Simulation summary

When InGa3S6 (space group Cm) is calculated with r2SCAN+rVV10, the unit cell volume is 422.4 Å³ and the number of formula units Z is 2.

When Y3Mg4Cu4 (space group Immm, No. 71) is calculated with r2SCAN, the volume of the conventional unit cell (Z = 2) is 454.7 Å³.

We ran PBEsol on Sr2In3GaS8 (space group P222, No. 16) and found that its unit cell volume is 345.2 Å³, its number of formula units Z is 1 and its volume per atom is 24.66 Å³.

We ran r2SCAN on LiTb2Ni2 (space group P4/mbm, No. 127) and found that its cell volume (Z = 2) is 196.3 Å³.

When MoAlSi (space group Fdd2) is calculated with HSE06, the cell volume (24 atoms) is 337.5 Å³ and the volume per atom is 14.06 Å³.

When Fe3TlTe3 (space group P6_3/m, No. 176) is calculated with PBE, the unit cell volume is 329.6 Å³, the number of formula units Z is 2 and the volume per atom is 23.54 Å³.

We ran SevenNet-0 (machine-learned potential) on LiGaSSe (space group I212121) and found that its unit cell volume (Z = 4) is 356.3 Å³.

When Ba2CrP2 (space group Ibam, No. 72) is calculated with r2SCAN+rVV10, the unit cell volume (Z = 4) is 563.6 Å³.

When BaPtP (space group P-6m2, No. 187) is calculated with r2SCAN, the unit cell volume is 72.72 Å³ and the number of formula units Z is 1.

We ran r2SCAN on Sc3Fe2Cu (space group P4/mmm, No. 123) and found that its unit cell volume (6 atoms) is 93.95 Å³.

We ran LDA on Co5Al4Ge (space group P4/mmm) (remark: doubtful) and found that its unit cell volume (Z = 1) is 110.1 Å³ and its volume per atom is 11.01 Å³.

When FeV16O41 (space group Pmm2, No. 25) is calculated with r2SCAN+U+rVV10, the unit-cell volume (Z = 1) is 702.4 Å³.

We ran rigid-ion Morse (force field) on zircon-type titanium orthosilicate (remark: doubtful: it relaxed to a cell whose proportions differ from the given one's by over 8%) and found that its cell volume V is 245.3 Å³ and its number of atoms in the cell is 24.

When Zr3AlN (space group Pm-3m) is calculated with r2SCAN+rVV10, the unit-cell volume (5 atoms) is 87.90 Å³ and the volume per atom is 17.58 Å³.

We ran r2SCAN on Y2BeSi2 (space group P4/mbm) and found that its unit cell volume (Z = 2) is 194.1 Å³.

When Zr4O2SbS (space group P-6m2) is calculated with HISS, the cell volume (Z = 1) is 126.8 Å³ and the volume per atom is 15.85 Å³.